Calculated properties

LiO$_5$SiU in No. 15 by HSE06 -> maximum absolute local magnetic moment on U (atomic-sphere integration) 0.88 μB
La-Rh-Pd-Sn compound La$_2$Rh$_3$PdSn$_2$ in No. 156 by r2SCAN -> unscreened plasma energy of the conduction electrons 4.32 eV, minimum unscreened ħω_p over polarizations 3.24 eV, lowest plasmon excitation energy 12.09 eV, plasmonic figure of merit −ε′/ε″ at 633 nm 0.10, solar absorptance of an opaque sample 42 %, T$_{lum}$ (film thickness 10 nm) 31 %